Simulation summary

Compound & Symmetry & Functional & Remark & Theoretical gap of one spin [eV] \\
\hline
rhombohedral Ba4NdMn3O12 & #166 & DFT-HSE06 & 4f levels left out & 3.69 \\